O$_6$Sn$_2$Zr (P-31m), interstitial aluminum by r2SCAN, against HSE06's band edges -> min(E$_T$ − E$_V$, E$_C$ − E$_T$) for the deepest defect level 1.05 eV
ordered Sc$_{0.25}$Ga$_{0.75}$N (Cm), interstitial scandium by r2SCAN, against HSE06's band edges -> min(E$_T$ − E$_V$, E$_C$ − E$_T$) for the deepest defect level 1.16 eV